DFT results

With r²SCAN+rVV10, we obtain for CsAu<sub>3</sub>S<sub>2</sub> in P-3m1 a volume of the conventional unit cell (Z = 1) of 168.0 Å³ and a volume per atom of 28.00 Å³.

Calculations on magnesium selenide in P4<sub>2</sub>/mnm with SevenNet-0 (machine-learned potential) yield a volume of the conventional unit cell of 224.7 Å³, a number of formula units Z of 4 and a volume per atom of 28.08 Å³.